Formula, Space group, Theory, Remark, E_form [eV atom⁻¹], experimental value
MgPd3Cu2, No. 164, PET-OMat-S (machine-learned potential), -, -0.4, -
Pb3Si4Ge, No. 6, DFT-HSE06, -, 0.3, -
Ta6GaAl, No. 148, DFT-r2SCAN, -, -0.1, -
Ir2Pd2CoNi3Si4, Pmm2, DFT-PBEsol, -, -0.6, -
Sr3Ag4Au2, No. 12, DFT-r2SCAN, -, -0.5, -
In2PtAg, No. 123, DFT-PBEsol, -, -0.2, -
MoF5, No. 12, revPBE, it relaxed far from the starting structure, -2.4, "formation enthalpy = -1387.4 kJ/mol (monoclinic, 298 K)"
Ca2MgPd4Ge3, P-4m2, DFT-r2SCAN, -, -0.7, -